Formula  Space group  Case  Theory  Seebeck coefficient at 300 K (doping 1e+18 per cm³) [μV/K]  Seebeck coefficient at 300 K (doping 1e+19 per cm³) [μV/K]  Seebeck coefficient at 300 K (doping 1e+20 per cm³) [μV/K]
Na2ZnSiO4  Pc  electrons  r²SCAN with spin–orbit coupling  -386  -197  -61
TlErSe₂  R3̄m, no. 166  mobile holes (h⁺)  HSE06 hybrid DFT  333  152  43
Na₄SnS₄  P4̄2₁c, no. 114  electron transport  HSE06 with spin–orbit coupling  -351  -167  -48
Ag₃PO₄  I4̄2m, no. 121  electron transport  HSE06 with spin–orbit coupling  -383  -194  -59
BaCu₂S₂  I4/mmm, no. 139  electron transport  HSE06 with spin–orbit coupling  -420  -230  -89